half-Heusler ScRhTe | r2SCAN | unit cell volume (12 atoms) 247.2 Å³
U2V2O11 (P21/c) | r2SCAN | unit cell volume (30 atoms) 483.3 Å³ | volume per atom 16.11 Å³
Ag3Cu5 (Cm) | HISS | unit cell volume 229.6 Å³ | number of atoms in the cell 16
Ti5In2N3 (R-3m) | PBEsol | unit cell volume (hexagonal axes) 392.0 Å³ | number of atoms in the cell 30